DFT results

Calculations on V_O in SiO₂ (silica) [C222₁] (8c site (0.16, 0.22, 0.95), most favorable growth conditions for this defect) with r²SCAN with HSE06 band edges (remark: further charges may be stable; From another starting structure this defect rearranged the whole cell, so a lower form exists, its energies are upper limits, and its levels may be wrong) yield a charge-state +1 formation energy (EF at the VB maximum) of -0.28 eV and a charge-state 0 formation energy (EF at the VB maximum) of 1.10 eV.
Calculations on N_S in 1T-hafnium disulfide (at the chemical potential limit most favorable to the defect) with r²SCAN+rVV10 with HSE06 band edges yield a charge-state +1 formation energy (EF at the VB maximum) of 2.32 eV, a charge-state 0 formation energy (EF at the VB maximum) of 1.98 eV and a charge-state -1 formation energy (EF at the VB maximum) of 2.01 eV.
Calculations on V_Ge in Cu₂CdGeSe₂S₂ [C2] (at the chemical potential limit most favorable to the defect) with r²SCAN with HSE06 band edges yield a charge-state -2 formation energy (EF at the VB maximum) of 5.24 eV and a charge-state -4 formation energy (EF at the VB maximum) of 8.09 eV.
With r²SCAN with HSE06 band edges, we obtain for V_Zr in ordered Zr₀.₅Ti₀.₅O₂ [P2/c] (at the chemical potential limit most favorable to the defect) a charge-state +3 formation energy (EF at the VB maximum) of 3.69 eV, a charge-state +2 formation energy (EF at the VB maximum) of 4.75 eV, a charge-state +1 formation energy (EF at the VB maximum) of 5.81 eV, a charge-state 0 formation energy (EF at the VB maximum) of 6.86 eV, a charge-state -1 formation energy (EF at the VB maximum) of 8.35 eV and a charge-state -3 formation energy (EF at the VB maximum) of 11.89 eV.
Calculations on La_Sr in SrTiO₃ (strontium titanate) [P4mm] (at the chemical potential limit most favorable to the defect) with r²SCAN with HSE06 band edges (remark: By its imaginary polar vibration the perfect crystal would distort at 0 K, and these numbers are for the undistorted form) yield a charge-state +1 formation energy (EF at the VB maximum) of -3.14 eV and a charge-state 0 formation energy (EF at the VB maximum) of 0.21 eV.
Calculations on Ga vacancy in Ag2GaBS4 [I-4] (in the growth that favours it most) with r²SCAN with HSE06 band edges yield a charge-state +1 formation energy (EF at the VB maximum) of 1.03 eV, a charge-state -1 formation energy (EF at the VB maximum) of 2.80 eV and a charge-state -3 formation energy (EF at the VB maximum) of 5.53 eV.
Calculations on V_Ba in ordered Ba₀.₅Sr₀.₅CuSeF [P4mm] (at the chemical potential limit most favorable to the defect) with r²SCAN with HSE06 band edges (remark: further charges may be stable) yield a charge-state -2 formation energy (EF at the VB maximum) of 2.17 eV.
Calculations on Fe_Si in BaSiN₂ [Cmce] (at the chemical potential limit most favorable to the defect) with r²SCAN with HSE06 band edges yield a charge-state 0 formation energy (EF at the VB maximum) of 1.48 eV, a charge-state -1 formation energy (EF at the VB maximum) of 3.01 eV, a charge-state -2 formation energy (EF at the VB maximum) of 5.99 eV and a charge-state -3 formation energy (EF at the VB maximum) of 10.14 eV.
Calculations on F_As in GaAs (gallium arsenide) (at the chemical potential limit most favorable to the defect) with r²SCAN with HSE06 band edges yield a charge-state +2 formation energy (EF at the VB maximum) of 1.30 eV, a charge-state +1 formation energy (EF at the VB maximum) of 1.88 eV, a charge-state 0 formation energy (EF at the VB maximum) of 2.17 eV, a charge-state -1 formation energy (EF at the VB maximum) of 3.56 eV, a charge-state -2 formation energy (EF at the VB maximum) of 4.72 eV and a charge-state -3 formation energy (EF at the VB maximum) of 6.77 eV.
Calculations on V_O in C₁₆H₁₅NO₃S₂ [P1̄] (Wyckoff 2i, x = 0.31, y = 0.59, z = 0.28, at equilibrium with the decomposition phases) with r²SCAN+rVV10 with HSE06 band edges yield a charge-state 0 formation energy (EF at the VB maximum) of -0.02 eV, a charge-state -1 formation energy (EF at the VB maximum) of 2.85 eV and a charge-state -2 formation energy (EF at the VB maximum) of 6.23 eV.
With r²SCAN+rVV10 with HSE06 band edges, we obtain for Sn on Bi's site in Bi2OS2 [P4/nmm] (site 2c at 0.25 0.25 0.63, in the growth that favours it most) a charge-state +1 formation energy (EF at the VB maximum) of 0.75 eV, a charge-state 0 formation energy (EF at the VB maximum) of 1.26 eV and a charge-state -1 formation energy (EF at the VB maximum) of 1.90 eV.
With r²SCAN+rVV10 with HSE06 band edges, we obtain for Cl_Se in InSbSe [Pm] (Wyckoff site 1b, x = 0.08, y = 0.5, z = 0.81, growth conditions minimizing the defect formation energy) a charge-state +1 formation energy (EF at the VB maximum) of 0.16 eV, a charge-state 0 formation energy (EF at the VB maximum) of 1.40 eV and a charge-state -1 formation energy (EF at the VB maximum) of 2.18 eV.